orthorhombic Ni3Rb2S4 [No. 69]
functional: r²SCAN shifted to the HSE06 gap
calculated blueshift of the absorption onset from the bandgap: 0.38 eV
direct absorption onset at α = 10 μm⁻¹: 2.91 eV
absorption coefficient at 589 nm from direct transitions: 0.00 per μm
ideal PCE at 0.5 μm absorber thickness (direct transitions only): 8.2 %

tetragonal Re3U2Si5 [No. 128]
functional: r2SCAN
Re–Si nearest-neighbor distance: 2.47 Å
U–Si nearest-neighbor distance: 2.91 Å

HfYSb, (100) film, about 8 Å thick (on the ordered crystal's own axes), with Sc for the outermost Y
functional: PBEsol
mean distance to the closest neighbouring atom: 2.966 Å
thickness between the outermost atoms: 6.600 Å
distance from a substituted site to the nearest host atom in the film: 2.892 Å

non-crystalline Zr0.78Ni0.22
functional: r2SCAN
remark: a learned potential made the glass
phonon heat capacity C_v(100 K) in the harmonic approximation: 0.215 kJ/(kg K)
phonon heat capacity C_v(150 K) in the harmonic approximation: 0.255 kJ/(kg K)
phonon heat capacity C_v(200 K) in the harmonic approximation: 0.272 kJ/(kg K)
phonon heat capacity C_v(250 K) in the harmonic approximation: 0.280 kJ/(kg K)
phonon heat capacity C_v(300 K) in the harmonic approximation: 0.285 kJ/(kg K)
phonon heat capacity C_v(400 K) in the harmonic approximation: 0.290 kJ/(kg K)

rhombohedral Ru2NiSc4 [No. 166]
functional: r2SCAN
calculated band gap: 0.00 eV

triclinic trinickel tetraselenide [No. 2]
functional: r2SCAN
Ni 3d PDOS at E_F (states/eV/Ni atom): 0.38
Se 4p PDOS at E_F (states/eV/Se atom): 0.32

tetragonal Rh4TiLa2As3 [No. 115]
functional: r2SCAN
La 5d PDOS at E_F (states/eV/La atom): 0.56
La 4f PDOS at E_F (states/eV/La atom): 0.10
Ti 3d PDOS at E_F (states/eV/Ti atom): 1.47
Rh 4d PDOS at E_F (states/eV/Rh atom): 0.52
As 4s PDOS at E_F (states/eV/As atom): 0.019
As 4p PDOS at E_F (states/eV/As atom): 0.28

tetragonal ZrO2(001) deposited on monoclinic MgV2O6(10-1)
functional: r²SCAN+rVV10
separation work: 0.850 J/m^2
shortest distance across the interface: 2.03 Å
interface dipole: 0.530 eV

monoclinic niobium sesquioxide [No. 15]
functional: r2SCAN
Nb phonon band center: 250 cm^-1
O phonon band center: 453 cm^-1

orthorhombic PtNi4Y [No. 65]
functional: r2SCAN
max. atomic moment: 0.58 μB
saturation magnetisation μ_0M_s: 0.25 T
magnitude of the spin polarisation of the Fermi-level density of states: 49 %
energy of the lowest non-ferromagnetic order relative to the ferromagnetic state: 24 meV per magnetic atom

SmAuSn [P63mc]
functional: r2SCAN
average net Bader charge per Sm atom: 1.57 e
average net Bader charge per Au atom: -1.28 e
average net Bader charge per Sn atom: -0.28 e

MgPt2Zn [P4/mmm]
functional: MS2
mean atomic volume: 14.5 Å³ per atom